Calculated properties

Within r²SCAN+SOC, BaZnCu2P2 [P-3m1] is found to have a conventional cell volume (Z = 1) of 107.8 Å³.
Within r2SCAN meta-GGA, Al1 Li1 Pt1 Zr1 [F-43m] is found to have a conventional cell volume (16 atoms) of 253.8 Å³ and a volume per atom of 15.86 Å³.